Simulation summary

According to DFT (r2SCAN), Ga4Ta3Hf2 [P2_1/c] has a Hf-site Vzz of -8.93 ×10²¹ V/m², an asymmetry parameter of the electric field gradient at Hf of 0.99, a Hf quadrupolar coupling constant CQ (absolute value) of 728 MHz and a highest nuclear quadrupole resonance frequency of hafnium of 139 MHz.
According to r2SCAN+rVV10, NaAgSnBr6 [P312] has a Na-site Vzz of -0.134 ×10²¹ V/m², an asymmetry parameter of the electric field gradient at Na of 0.00, a Na quadrupolar coupling constant CQ (absolute value) of 0.338 MHz, a highest nuclear quadrupole resonance frequency of sodium of 0.169 MHz, an Ag-site Vzz of 1.43 ×10²¹ V/m² and an asymmetry parameter of the electric field gradient at Ag of 0.00.
According to DFT (r2SCAN), CaYPt [C2/m] has a Ca-site Vzz of -5.31 ×10²¹ V/m², an asymmetry parameter of the electric field gradient at Ca of 0.27, a Ca quadrupolar coupling constant CQ (absolute value) of 5.24 MHz, a highest nuclear quadrupole resonance frequency of calcium of 1.11 MHz, an Y-site Vzz of 9.95 ×10²¹ V/m² and an asymmetry parameter of the electric field gradient at Y of 0.38.
At the DFT (r2SCAN) level, ZnCN2 [I-42d] shows a N-site Vzz of 1.75 ×10²¹ V/m², an asymmetry parameter of the electric field gradient at N of 0.67, a N quadrupolar coupling constant CQ (absolute value) of 0.863 MHz and a highest nuclear quadrupole resonance frequency of nitrogen of 0.792 MHz.
According to DFT (r2SCAN), CuLaBaS3 [Pnma] has a Ba-site Vzz of -2.74 ×10²¹ V/m², an asymmetry parameter of the electric field gradient at Ba of 0.70, a Ba quadrupolar coupling constant CQ (absolute value) of 15.7 MHz, a highest nuclear quadrupole resonance frequency of barium of 8.45 MHz, a La-site Vzz of 6.66 ×10²¹ V/m² and an asymmetry parameter of the electric field gradient at La of 0.63.
According to DFT (r2SCAN), Mn4WTa [F-43m] has a Ta-site Vzz of -0.30 ×10²¹ V/m², an asymmetry parameter of the electric field gradient at Ta of 0.00, a Ta quadrupolar coupling constant CQ (absolute value) of 22.8 MHz, a highest nuclear quadrupole resonance frequency of tantalum of 4.89 MHz, a W-site Vzz of 4.05 ×10²¹ V/m² and an asymmetry parameter of the electric field gradient at W of 0.00.
According to DFT (r2SCAN), Zr2Mg2Y3 [Cmmm] has a Mg-site Vzz of -1.03 ×10²¹ V/m², an asymmetry parameter of the electric field gradient at Mg of 0.42, a Mg quadrupolar coupling constant CQ (absolute value) of 4.97 MHz, a highest nuclear quadrupole resonance frequency of magnesium of 1.44 MHz, a Zr-site Vzz of 6.15 ×10²¹ V/m² and an asymmetry parameter of the electric field gradient at Zr of 0.53.
At the DFT (r2SCAN) level, NaRbSO4 [P2_1/m] shows a Rb-site Vzz of 2.81 ×10²¹ V/m², an asymmetry parameter of the electric field gradient at Rb of 0.41, a Rb quadrupolar coupling constant CQ (absolute value) of 9.06 MHz, a highest nuclear quadrupole resonance frequency of rubidium of 4.65 MHz, a Na-site Vzz of -1.14 ×10²¹ V/m² and an asymmetry parameter of the electric field gradient at Na of 0.22.